{"compound": "Al2W5Ti", "space_group": "#115", "method": "SCAN", "conventional cell volume (Z = 1) [Å³]": 121.5, "volume per atom [Å³]": 15.18}
{"compound": "CoNi2Si4", "space_group": "R-3m", "method": "GGA-PBEsol", "unit cell volume (hexagonal axes) [Å³]": 265.1, "number of formula units Z": 3, "volume per atom [Å³]": 12.62}
{"compound": "AlCuIr", "space_group": "#107", "method": "r²SCAN", "volume of the unit cell (Z = 2) [Å³]": 78.22}
{"compound": "NbZr4N5", "space_group": "#166", "method": "rMS-RPBEl", "volume of the unit cell (hexagonal axes) [Å³]": 354.1, "number of atoms in the cell": 30}
{"compound": "SnAg3", "space_group": "#225", "method": "GGA-PBEsol", "cell volume (Z = 4) [Å³]": 293.4, "volume per atom [Å³]": 18.33}
{"compound": "K2ClBr", "space_group": "R-3m", "method": "HSE", "unit-cell volume (hexagonal axes) [Å³]": 413.5, "number of formula units Z": 3}
{"compound": "MgTlCl3", "space_group": "#221", "method": "r²SCAN+rVV10", "volume of the conventional unit cell (Z = 1) [Å³]": 120.5, "volume per atom [Å³]": 24.11}
{"compound": "Ag2Ca", "space_group": "#74", "method": "r²SCAN", "unit-cell volume (Z = 4) [Å³]": 276.1}
{"compound": "CuRuCoTi", "space_group": "#216", "method": "MACE-MPA-0 (machine-learned potential)", "volume of the conventional unit cell [Å³]": 208.1, "number of atoms in the cell": 16, "volume per atom [Å³]": 13.01}
{"compound": "In4PAs2Sb", "space_group": "#115", "method": "r²SCAN", "unit cell volume (8 atoms) [Å³]": 234.6}
{"compound": "MnLaSi3", "space_group": "#42", "method": "HSE", "unit-cell volume (Z = 4) [Å³]": 346.1}
{"compound": "Os2SrO6", "space_group": "#162", "method": "OFR2", "unit cell volume (9 atoms) [Å³]": 124.8, "volume per atom [Å³]": 13.87}
{"compound": "Au3Cs", "space_group": "#63", "method": "r²SCAN", "cell volume V (Z = 4) [Å³]": 500.3, "volume per atom [Å³]": 31.27}
{"compound": "Sn2Te3S", "space_group": "#166", "method": "GGA-PBEsol", "conventional cell volume (hexagonal axes) [Å³]": 1068, "number of formula units Z": 6}
{"compound": "Sc3SbSe2", "space_group": "#15", "method": "r²SCAN", "unit-cell volume (Z = 4) [Å³]": 529.4}
{"compound": "ZnCdSiTe4", "space_group": "#40", "method": "GGA-PBEsol", "volume of the conventional unit cell [Å³]": 878.5, "number of formula units Z": 4, "volume per atom [Å³]": 31.37}